[r²SCAN] InMgS4Ti in Imma, #74: energy of formation = -1.29 eV/atom
[r2SCAN+rVV10 with HSE06 band edges] Fm-3m Cu(111) on P-3c1 Mg4Nb2O9(0001), fit 2 (remark: this method failed a lab check: a barrier's change between two metals on one substrate): electron barrier = 2.37 eV, hole barrier = 2.88 eV
[HSE06+D3] MgAl2S4 in R-3m: elastic constant C33 = 36.44 GPa, elastic constant C44 = 8.33 GPa, Poisson's ratio (Hill average) = 0.271
[r2SCAN with HSE06 band edges] AgTaO3 in R-3c, C on O's site (remark: further charges may be stable): emission width at 300 K (hole capture at charge -2) = 0.51 eV
[PBEsol] Ca2Co3Au in R-3m, +1% biaxial strain in the (10-10) plane: volume = 16.4 Å³/atom
[r²SCAN] Ba2In7Zn in P-4m2, #115: unscreened plasma energy of free electrons = 3.94 eV, least unscreened plasma energy over polarisations = 2.57 eV, lowest plasmon = 10.51 eV, plasmonic quality −ε1/ε2 at 633 nm = 0.04, sunlight absorbed by an opaque piece = 38 %, daylight through a 10 nm film = 17 %
[r2SCAN+rVV10, against HSE06's band edges] AgP15 in P-1, #2, Ir_P center: defect's acceptor level, above the valence-band top = 1.15 eV, defect's deepest level, from the nearer band edge = 0.50 eV, peak of the defect's emission = 1.04 eV, defect's classical barrier to capture = 2.53 eV
[r²SCAN] Na3Au2Br in P4/mmm: density = 6.701 g/cm³, mean distance to the nearest neighbour = 3.037 Å, lattice constant a = 3.557 Å, lattice constant c = 10.63 Å, mean distance from the Na site to its 8 nearest neighbours = 3.078 Å